First-principles data

crystal, symmetry, theory, result
Ta2MnSrN4, Cmcm, r²SCAN, elastic constant (C11) 332 GPa; elastic constant (C12) 153 GPa; elastic constant (C13) 107 GPa; elastic constant (C22) 398 GPa; elastic constant (C23) 121 GPa; elastic constant (C33) 357 GPa
Zn2Ag2Ba3, Immm, r²SCAN, elastic constant (C11) 31.5 GPa; elastic constant (C12) 23.0 GPa; elastic constant (C13) 16.2 GPa; elastic constant (C22) 37.7 GPa; elastic constant (C23) 23.4 GPa; elastic constant (C33) 22.9 GPa
Gd2Ge2O7 (gadolinium digermanate), P-1, r²SCAN, elastic constant (C24) -11.2 GPa; elastic constant (C25) 4.2 GPa; elastic constant (C26) -0.7 GPa; elastic constant (C34) -10.7 GPa; elastic constant (C35) 5.6 GPa; elastic constant (C36) -3.5 GPa
Ga5Mn2Nb, I4/mmm, r²SCAN, elastic constant (C11) 205 GPa; elastic constant (C12) 69.8 GPa; elastic constant (C13) 78.3 GPa; elastic constant (C33) 148 GPa; elastic constant (C44) 70.3 GPa; elastic constant (C66) 90.8 GPa
Pt4La3P2, C2/m, r²SCAN, elastic constant (C44) 39.0 GPa; elastic constant (C55) 54.2 GPa; elastic constant (C66) 39.2 GPa; elastic constant (C15) -9.8 GPa; elastic constant (C25) -27.0 GPa; elastic constant (C35) -13.9 GPa
AuTiF6, P-1, r²SCAN+U+rVV10, elastic constant (C44) 17.1 GPa; elastic constant (C55) 30.1 GPa; elastic constant (C66) 15.6 GPa; elastic constant (C14) 14.4 GPa; elastic constant (C15) -7.5 GPa; elastic constant (C16) 5.0 GPa
Mo2P3O11, C2, r²SCAN+U, elastic constant (C46) -17.8 GPa
Bi2BaTe4, Cmcm, r²SCAN+rVV10, elastic constant (C11) 69.9 GPa; elastic constant (C12) 32.4 GPa; elastic constant (C13) 25.9 GPa; elastic constant (C22) 52.2 GPa; elastic constant (C23) 35.3 GPa; elastic constant (C33) 56.8 GPa